| crystal | symmetry | functional | result |
|---|---|---|---|
| Ca2BaH6 | P-62m, hexagonal | r2SCAN | cell volume V 126.5 Å³; number of atoms in the cell 9; volume per atom 14.06 Å³ |
| rock salt rubidium iodide | - | PBE | cell volume V 420.0 Å³; number of atoms in the cell 8 |
| 3R-copper(I) aluminate | - | PET-OMat-S (machine-learned potential) | cell volume V (hexagonal axes, Z = 3) 122.4 Å³ |
| InBa | I4/mmm, tetragonal | PET-OMat-S (machine-learned potential) | cell volume V 613.9 Å³; number of formula units Z 8 |
| Ag3Sb | Pmmn, orthorhombic | HSE06 | cell volume V (8 atoms) 157.3 Å³ |
| copper(II) titanate (CuTiO3) | Ibca, orthorhombic | r2SCAN+U | cell volume V 841.6 Å³; number of formula units Z 16; volume per atom 10.52 Å³ |
| CoSc2Si2 | C2/m, monoclinic | r2SCAN | cell volume V 320.8 Å³; number of formula units Z 4 |
| HfZrBa2O6 | P4/mmm, tetragonal | SevenNet-l3i5 (machine-learned potential) | cell volume V (10 atoms) 151.3 Å³ |